Simulation summary

r2SCAN gives tetragonal In<sub>6</sub>PdLa in #123 an interband ε2 (3 eV) of 15 and an interband ε2 (5 eV) of 4.7.

r2SCAN gives tetragonal Nb<sub>21</sub>S<sub>8</sub> in #87 a density of 7.67 g/cm³, an energy above competing phases of 7 meV/atom, a cohesive energy of 6.14 eV/atom and a states at Fermi level of 0.57 per eV per atom.